With SevenNet-0 (machine-learned potential), we obtain for Sc2GaAl2N5 [Imm2] a unit cell volume of 247.3 Å³ and a number of atoms in the cell of 20. With PET-OMat-S+D3(BJ) (machine-learned potential), we obtain for TiSHI [R3m, #160] a unit cell volume (hexagonal axes) of 199.5 Å³, a number of atoms in the cell of 12 and a volume per atom of 16.63 Å³. Calculations on Zr8Co2NiPd [P422] with HSE03 yield a unit cell volume (12 atoms) of 223.8 Å³ and a volume per atom of 18.65 Å³. With PET-OMat-S (machine-learned potential), we obtain for In2AlSb3 [C222] a unit cell volume (24 atoms) of 822.4 Å³.